Simulation summary

r2SCAN+rVV10 gives CsScO2 [P21/c] a unit cell volume (16 atoms) of 347.0 Å³ and a volume per atom of 21.69 Å³.
r2SCAN gives tetragonal RuCaGe [P4/nmm, no. 129] a unit cell volume (6 atoms) of 123.7 Å³.
r2SCAN+rVV10 gives double perovskite AlNaK2H6 a unit cell volume (40 atoms) of 512.0 Å³.
PET-MAD-S 1.6 (machine-learned potential) gives Sn2F3I [Cmcm] a unit cell volume (24 atoms) of 550.2 Å³.